Calculated properties

[PBEsol] Li2BiSbSe4 [P2/m]: lowest zone-centre optic mode frequency (negative when imaginary) = 47.68 cm⁻¹
[r2SCAN] Na₃CeV₂Se₆ [C2/m]: average volume per atom = 22.9 Å³/atom
[r2SCAN] Nb₂PdAu [Cmmm]: C11 = 358 GPa, C12 = 146 GPa, C13 = 96.8 GPa, C22 = 320 GPa, C23 = 149 GPa, C33 = 345 GPa
[r²SCAN+rVV10] SrCa2Cl6 [P-31m]: Vzz(Sr) = 0.97 ×10²¹ V/m², asymmetry parameter of the electric field gradient at Sr = 0.00, unsigned quadrupole coupling constant (QCC) of Sr = 7.13 MHz, position of the highest-frequency peak in the strontium NQR spectrum = 1.19 MHz, Vzz(Ca) = 0.46 ×10²¹ V/m², asymmetry parameter of the electric field gradient at Ca = 0.00
[r²SCAN+D3(BJ)-ATM] ZnIn₆GeN₈ [Pm]: calculated highest occupied to lowest unoccupied eigenvalue gap = 0.119 eV
[r2SCAN] SrMg₄AgIn₂ [R3̄m]: reflectance at 450 nm = 77 %, reflectance at 550 nm = 74 %, reflectance at 633 nm = 70 %, reflectance at 650 nm = 70 %
[AM05+U] ordered Ba₀.₂₅Sr₀.₇₅O [Pm3̄m]: calculated Eg (direct) = 2.424 eV
[r2SCAN] Ti2RhIrSb2 [Pm], 121Sb Mössbauer spectrum: average isomer shift relative to InSb = 2.76 mm/s
[r2SCAN] AlPO₄·2H₂O(001) surface [P2₁/c], outermost layer a half-occupied layer of H, subsurface O, from the bulk band edges: surface ionisation energy = 8.17 eV
[r²SCAN with independent particles and HSE06's gap, where absorption reaches 1 per μm] LN-type zinc metastannate (remark: 0.58 eV above the gap): absorption onset (α = 1 μm⁻¹) = 3.72 eV
[r2SCAN] YBiO3 [Pnma]: E_hull = 53 meV/atom, E_coh = 5.53 eV/atom, theoretical density = 7.63 g/cm^3, formation enthalpy with spin-orbit coupling = -2.459 eV/atom
[r²SCAN+rVV10] MgMn₃Se₄ [Pmn2₁]: electron occupation of the 3d subshell per manganese atom = 5.3, DOS-weighted average of E − E_VBM over occupied Mn 3d states = -2.58 eV, electron occupation of the 4p subshell per selenium atom = 5.2, DOS-weighted average of E − E_VBM over occupied Se 4p states = -2.58 eV
[r²SCAN+rVV10] C₄H₈N₂O₆U [C2/c]: B/G = 1.99, longitudinal acoustic velocity = 3.25 km s⁻¹, speed of sound (transverse waves) = 1.78 km s⁻¹, Debye sound velocity vD = 1.99 km s⁻¹, Debye temperature = 278 K, κ_min = 0.83 W/m·K
[optB88-vdW] TeSe2 [C2], -3% uniaxial strain along [010] (remark: doubtful: it relaxed to a cell whose proportions differ from the given one's by over 8%): lowest zone-centre optic mode frequency (negative when imaginary) = 88.03 cm⁻¹
[GFN1-xTB (tight binding)] ordered Sn₀.₂₅Si₀.₂₅Ge₀.₅ [P4̄m2], under 1 GPa pressure: average volume per atom = 24.9 Å³/atom
[r2SCAN] WTeO₆ [R3̄]: εs = 34.4
[r2SCAN] ordered Sn₀.₄Si₀.₁Ge₀.₅ [R3m]: average volume per atom = 27.3 Å³/atom
[r2SCAN] Ca₂Ag₂In [C2/c]: visible light transmittance of a 10 nm film = 36 %, spectral width of the indefinite-permittivity range = 0.00 eV, average interband contribution to Im(ε) in the 800–2500 nm range = 41
[r2SCAN] monoclinic silver(I) carbonate: Ag phonon band center = 96 cm⁻¹, C phonon band center = 966 cm⁻¹, O phonon band center = 490 cm⁻¹
[PBEsol] Nb₂VSe₄ [C2/m]: ρ(300 K) = 260.0 μΩ·cm
[r2SCAN] Hf₆CO [P3̄1c], C 1s level, reference: graphite, in space group 194: BE relative to EF = 281.59 eV, core-level binding energy shift = -2.81 eV, initial-state contribution to the core-level shift = -1.69 eV, screening contribution to ΔEB = -1.12 eV
[r2SCAN] SrRhZnSi₂ [I4̄m2]: small-sphere absorption in water over the 400–700 nm range = 20 μm²/μm³, small-sphere absorption in water over the 700–1350 nm range = 8.8 μm²/μm³
[r2SCAN] La₂Y₂Mg [C2/m]: Vzz(La) = 9.49 ×10²¹ V/m², asymmetry parameter of the electric field gradient at La = 0.19, unsigned quadrupole coupling constant (QCC) of La = 47.3 MHz, position of the highest-frequency peak in the lanthanum NQR spectrum = 10.1 MHz, Vzz(Y) = -4.43 ×10²¹ V/m², asymmetry parameter of the electric field gradient at Y = 0.20
[r2SCAN] Sr₂ZnPtO₆ [P2₁/c]: theoretical density = 7.11 g/cm^3
[HSE06] YSc6InN8 [R3m], neutral Sc vacancy (site 4 of 6), 48-atom cell, from the pure elements (remark: doubtful: it includes the strain energy of another functional's geometry): formation energy = 11.28 eV
[r²SCAN+U] cobalt dioxide [Pnnm]: B/G = 1.63, longitudinal acoustic velocity = 8.64 km s⁻¹, speed of sound (transverse waves) = 5.02 km s⁻¹, Debye sound velocity vD = 5.57 km s⁻¹, Debye temperature = 817 K, κ_min = 2.5 W/m·K
[r2SCAN] CaSmCuO₃Cl [P4/nmm]: constant-volume specific heat (Cv, 298 K) = 0.441 J g⁻¹ K⁻¹
[r2SCAN] Ag₃SnP₇ [P2₁/m]: calculated minimum vertical band gap in the presence of SOC = 0.83 eV
[r²SCAN+DMFT at 600 K with a fixed double counting] VCr₂AlC₂ [P6₃/mmc], double counting: fixed, bands: r2scan, kelvin: 600: share of the density of states projected onto magnetic ions at the poorer gap edge in dynamical mean-field theory (0 if there is no gap or a wide band sets it) = 0.00 %
[PBEsol] Au4SnSiBi4 [Pm], -0.75% biaxial strain in the (001) plane: lowest zone-centre optic mode frequency (negative when imaginary) = 11.89 cm⁻¹
[HSE06] Cs₃CeY₂S₆ [C2/m]: calculated VBM–CBM gap = 2.78 eV
[r²SCAN with spin–orbit coupling] YAgSe2 [P212121]: energy separation of the spin-split valence bands = 0.00 meV, k-linear spin-splitting coefficient of the valence band = 0.15 eV Å, conduction band spin-splitting energy = 5 meV, k-linear conduction-band spin-splitting coefficient = 0.14 eV Å